| Crystal | Space group | System | Functional | Remark | Result |
|---|---|---|---|---|---|
| CaAg4Al8Si | P4mm, No. 99 | - | r²SCAN | - | distance to the convex hull 21 meV/atom; E_coh per atom 3.48 eV atom⁻¹; density of states at the Fermi energy 0.27 per eV per atom; bare linear specific-heat coefficient γb 8.8 mJ/(mol K²); crystal density 4.50 g cm⁻³ |
| SrFeIrO5 | P-1, No. 2 | - | r²SCAN+U | - | S_vib(50 K) 12.8 J/(mol K); S_vib(100 K) 44.0 J/(mol K); S_vib(200 K) 109.6 J/(mol K); S_vib(298 K) 165.6 J/(mol K); S_vib(600 K) 285.6 J/(mol K); S_vib(1000 K) 383.2 J/(mol K) |
| PdGa | P213, No. 198 | - | r²SCAN | - | distance to the convex hull 0.0 meV/atom; E_coh per atom 4.13 eV atom⁻¹; density of states at the Fermi energy 0.26 per eV per atom; bare linear specific-heat coefficient γb 1.24 mJ/(mol K²); crystal density 9.92 g cm⁻³ |
| Hf2TiZn6 | P6/mmm | - | r²SCAN | - | distance to the convex hull 40 meV/atom; E_coh per atom 3.17 eV atom⁻¹; density of states at the Fermi energy 0.64 per eV per atom; bare linear specific-heat coefficient γb 13.59 mJ/(mol K²); crystal density 9.17 g cm⁻³; spin-orbit-corrected formation energy per atom -0.250 eV atom⁻¹ |
| Hf2MnCo | P4/mmm | - | r²SCAN | - | distance to the convex hull 97 meV/atom; E_coh per atom 5.35 eV atom⁻¹; density of states at the Fermi energy 0.57 per eV per atom; bare linear specific-heat coefficient γb 5.40 mJ/(mol K²); crystal density 12.56 g cm⁻³; spin-orbit-corrected formation energy per atom -0.193 eV atom⁻¹ |
| Ni3Ir3Ga2 | Pmmm, No. 47 | - | r²SCAN | - | distance to the convex hull 48 meV/atom; E_coh per atom 5.33 eV atom⁻¹; density of states at the Fermi energy 0.57 per eV per atom; bare linear specific-heat coefficient γb 10.64 mJ/(mol K²); crystal density 14.55 g cm⁻³; spin-orbit-corrected formation energy per atom -0.194 eV atom⁻¹ |
| amorphous Si52La29Zr19 oxynitride with 35% N | - | - | r²SCAN+rVV10 | a learned potential made the glass | vibrational entropy at 300 K 2.08 k_B per atom; energy of zero-point motion 84.7 meV/atom |
| LaMg5Rh6 | Cmmm, No. 65 | - | r²SCAN | - | distance to the convex hull 21 meV/atom; E_coh per atom 4.26 eV atom⁻¹; density of states at the Fermi energy 0.44 per eV per atom; bare linear specific-heat coefficient γb 12.6 mJ/(mol K²); crystal density 7.61 g cm⁻³ |
| B2CS | I-42d | - | r²SCAN | - | entropy at 298.15 K 28.216 J/(mol K) |
| Hf5TiN5 | C2/m, No. 12 | (1 0 0) surface plane, film thickness 4.7 Å | PBEsol+DMFT | - | γel 15.93 mJ/(mol K²) |
| HfNb2Mo | Immm, No. 71 | - | r²SCAN | - | distance to the convex hull 20 meV/atom; E_coh per atom 6.27 eV atom⁻¹; density of states at the Fermi energy 1.02 per eV per atom; bare linear specific-heat coefficient γb 9.56 mJ/(mol K²); crystal density 10.48 g cm⁻³; spin-orbit-corrected formation energy per atom -0.058 eV atom⁻¹ |
| V6CoGe | Pm-3 | - | r²SCAN | - | distance to the convex hull 39 meV/atom; E_coh per atom 4.81 eV atom⁻¹; density of states at the Fermi energy 1.25 per eV per atom; bare linear specific-heat coefficient γb 23.52 mJ/(mol K²); crystal density 7.07 g cm⁻³ |